Simulation summary

With DFT (PBEsol), we obtain for trigonal Ta3Nb2WC6 (P3m1) a unit cell volume (Z = 1) of 130.3 Å³.

With r2SCANh, we obtain for tetragonal Cs2MgH4 (I4/mmm) a unit cell volume of 273.8 Å³, a number of atoms in the cell of 14 and a volume per atom of 19.56 Å³.